First-principles data

Calculations on the (001) surface of TaRu2 [I4/mmm] with r2SCAN yield an electron work function of 3.89 eV. Calculations on Ge substituting for C (site 1 of 2) in Ta4AlC3 [P63/mmc] (16.7% Ge) with LDA yield a DOS within ~0.4 eV of EF of 0.430 states/eV per atom. Calculations on ScMnRu2 [P4/mmm] with r2SCAN yield a mean atomic volume of 14.8 A^3/atom. Calculations on NbV5Mo6 [Immm] with r2SCAN yield an absorption cross section per particle volume (C_abs/V) for a small sphere immersed in water, 400 to 700 nm of 10 μm²/μm³ and an absorption cross section per particle volume (C_abs/V) for a small sphere immersed in water, 700 to 1350 nm of 3.9 μm²/μm³. With r2SCAN, we obtain for La21Mn8In7C12 [Fm-3m] an enthalpy of formation of -0.39 eV atom⁻¹. Calculations on CaLaMgAl2Si3O12(OH) [P21/m] with HSE06 yield a calculated min. direct gap of 7.04 eV and a calculated band-gap energy (incl. SOC) of 6.90 eV. With r2SCAN, we obtain for monoclinic barium disilicate (at a temperature of 300 K) a phonon frequency at which cumulative κ_lat reaches 90% of the total of 614 cm⁻¹. With r²SCAN+rVV10, we obtain for amorphous Ga27Ge5Se68 (remark: a learned potential made the glass; this method failed its lab check; its conductivities tend to be low) an AF thermal conductivity at 300 K of 0.170 W m⁻¹ K⁻¹ and a thermal diffusivity κ/(ρc) at 300 K of 0.120 mm²/s. With r²SCAN+U+rVV10, we obtain for KAgFe2Br8 [P-3] a separation of the two highest valence bands in the VBM spin channel of 0.00 eV. Calculations on Ta3Nb2Fe2 [I4/mmm] with r²SCAN + spin-orbit coupling yield an orbital magnetic moment of iron with spins along c of 0.054 Bohr magnetons and a Fe orbital moment for magnetization along the a axis of 0.042 Bohr magnetons. With r2SCAN, we obtain for Sr3Ga2SnSi [Imm2] a real permittivity ε′ at 633 nm of 11 and an imaginary part of the dielectric function at 633 nm of 13. Calculations on CdIn4As4Se [R3m] (at a temperature of 300 K) with r²SCAN+rVV10 yield a median mean free path Λ of thermal energy carriers of 170 nm, a median vg (heat carriers) of 2.0 km/s and a median phonon lifetime (heat-carrying modes) of 76 ps.